DFT results

When orthorhombic Fe$_6$NiRh (Cmmm) is calculated with DFT (r2SCAN), the volume is 12 Å³ per atom.
We ran DFT (r2SCAN) on Bi_Si substitutional impurity at the CoSi$_2$(111)∥Si(111) interface, type-B orientation (0.65×10¹⁴ per cm²) (remark: an idealized interface; this method failed its lab check) and found that its shift of the electron barrier (doped less clean) is -0.07 eV.
When ferberite (iron(II) tungstate) (P2/c) is calculated with DFT (PBE), the calculated band gap is 0.1 eV.
When the RuAl(110)–1L HfSe$_2$ interface is calculated with r²SCAN+rVV10, the unrelaxed work of separation is 1.11 J/m², the spacing is 2.45 Å, the work function of the contact is 4.86 eV and the change of vacuum level on adding the sheet is 0.00323 eV.
When interstitial O in AgTaO3 (R-3c) (in equilibrium with the phases into which the crystal would decompose) is calculated with r²SCAN with HSE06 band edges, the formation energy with Fermi level at valence band top (charge 0) is 2.03 eV, the formation energy with Fermi level at valence band top (charge -1) is 3.55 eV and the formation energy with Fermi level at valence band top (charge -2) is 5.17 eV.
We ran r²SCANh on tetragonal Al$_7$PSb$_6$ (I-4m2) (+0.5% uniaxial strain along [100]) and found that its calculated band gap is 1.6 eV.
When triclinic CuC$_6$O$_4$N$_8$H$_4$ (P-1) is calculated with r²SCAN+rVV10, the hole mass (at 2° from a) is 4.7 m_e, the hole mass (at 17° from b) is 7.4 m_e and the hole mass (at 7° from the normal to the ab plane) is 32 m_e.
We ran PET-MAD-S 1.6 (machine-learned potential) on tetragonal Fr$_2$GeCl$_4$ (I4/mmm) (remark: without LO-TO splitting) and found that its highest zone-center phonon is 184 cm⁻¹.
When monoclinic dichromium trisulfide (P2$_1$/m) (at 300 K) is calculated with DFT (r2SCAN), the median speed (heat carriers along the best direction) is 2.5 km/s and the median lifetime (heat carriers along the best direction) is 14 ps.
When triclinic C$_{36}$H$_{28}$Fe$_3$N$_{10}$S$_2$ (P-1) is calculated with r²SCAN+rVV10, the field gradient Vzz (S) is 21.1 ×10²¹ V/m², the field gradient's asymmetry (S) is 0.09, the quadrupole coupling size (S) is 35.5 MHz and the highest NQR line (S) is 17.8 MHz.
We ran DFT (r2SCAN) on GdAg2Zn3 (P6/mmm) and found that its absorption of a small sphere in water (400 to 700 nm) is 25 μm²/μm³ and its absorption of a small sphere in water (700 to 1350 nm) is 4.7 μm²/μm³.
When Sn at the In position in tetragonal RuIn$_3$ (P4$_2$/mnm) (site 8j at 0.34 0.34 0.26) is calculated with hybrid DFT (HSE06), the transition level above valence band (+1/0) is 0.56 eV and the transition level below conduction band (+1/0) is 0.00 eV.
When Bi at the Nb position in orthorhombic TaNbMo$_2$S$_8$ (Pmm2) (1 in 4) is calculated with BEEF-vdW, the density of states within about 0.4 eV of the Fermi level is 0.250 states/eV per atom.
When monoclinic Gd$_2$Co$_2$Si$_3$Ge$_3$ (C2) is calculated with hybrid DFT (HSE06), the formation energy is -0.5 eV per atom.
When rhombohedral LiBi$_2$NbO$_6$ (R3) (R3 order with 71% unlike pairs) is calculated with hybrid DFT (HSE06) (remark: doubtful: a label or description may not fit the structure that was computed), the onset of strong absorption (10 per μm) is 4.269 eV, the reflectance at 589 nm is 18.50 %, the refractive index at 589 nm is 2.510, the extinction coefficient at 589 nm is 0.000, the refractive index at 193 nm is 2.646 and the extinction coefficient at 193 nm is 1.730.
When orthorhombic SrCu$_2$Zn$_{10}$ (Fmmm) is calculated with DFT (r2SCAN), the width of hyperbolic range is 0.00 eV and the mean interband ε2 from 800 to 2500 nm is 55.
We ran DFT (r2SCAN) on a self-trapped hole (STH) in monoclinic copper germanium selenide (Cc) (remark: no self-trapped carrier was found) and found that its trapping energy is 0.00 eV.
When free holes in monoclinic Ag$_3$BiCd$_2$O$_6$ (C2/m) is calculated with r²SCAN with spin–orbit coupling (remark: The undoped crystal's own electrons and holes change the coefficient by 10 μV/K or more up to 10²¹ per cm³ at 300 K, up to 10²¹ at 600 K and up to 10²¹ at 900 K, and the second set's often at heavier doping and lower temperature too. Those values, of which some even have their sign reversed, hang on the overlap, and on giving electrons and holes the same relaxation time. r2SCAN can close a real gap. HSE06 gives these bands a gap of 0.76 eV), the Seebeck coefficient at 600 K (doping 1e+18 per cm³) is -3 μV/K, the Seebeck coefficient at 600 K (doping 1e+19 per cm³) is 2 μV/K, the Seebeck coefficient at 600 K (doping 1e+20 per cm³) is 47 μV/K and the Seebeck coefficient at 600 K (doping 1e+21 per cm³) is 153 μV/K.
When triclinic MgCd$_3$(SeO$_3$)$_4$ (P-1) is calculated with DFT (r2SCAN), the bulk over shear modulus is 2.00, the longitudinal sound speed is 4.08 km/s, the transverse sound speed is 2.24 km/s, the mean sound speed is 2.49 km/s, the Debye temperature is 303 K and the minimum lattice thermal conductivity is 0.79 W/(m K).
We ran DFT (r2SCAN) on a (100) slab of tetragonal Ta$_9$NbO$_{25}$ (I-4) (top layer half a plane of O, then TaO, from the bulk band edges) and found that its surface electron affinity is 4.4 eV.
We ran r²SCAN+U shifted to the HSE06 gap on tetragonal Sr$_2$Co$_2$O$_5$ (P4/mmm) and found that its calculated onset above band gap is 0.31 eV, its onset of direct absorption at 10 per μm is 3.56 eV, its direct absorption at 589 nm is 0.00 per μm and its efficiency of an ideal solar cell 0.5 μm thick by direct absorption is 5.8 %.
When monoclinic Sc$_4$SiAsSe$_2$ (P2/m) is calculated with DFT (r2SCAN), the mean interband ε2 from 800 to 2500 nm is 5.1.
We ran r²SCAN+U on monoclinic LiBaVF$_6$ (C2) and found that its mean Bader basin volume (Li) is 2.9 Å³, its mean Bader basin volume (Ba) is 25.9 Å³, its mean Bader basin volume (V) is 7.8 Å³ and its mean Bader basin volume (F) is 15.9 Å³.
When a neutral Br interstitial in ZrSe2Br2 (P-1) (30-atom cell) is calculated with DD-r²SCANH (remark: doubtful), the calculated widest gap near the Fermi level is 1.265 eV.